Simulation summary

At the DFT (r2SCAN) level, intermetallic CaPt4Tl in F-43m shows a shortest Pt–Pt bond length of 2.69 angstrom, a d_NN(Ca–Pt) of 3.17 angstrom and a d_NN(Pt–Tl) of 3.17 angstrom.

According to r2SCAN + SOC, germanium monosulfide in P212121 has a spin splitting ΔE_VB of 2 meV and an energy separation of the spin-split conduction bands of 5 meV.